Computed values

EuRu2P2 (I4/mmm) was studied in r²SCAN, where its C11 equals 270 GPa, its C12 equals 103 GPa, its C13 equals 51.8 GPa, its C33 equals 69.2 GPa, its C44 equals 41.9 GPa and its C66 equals 137 GPa.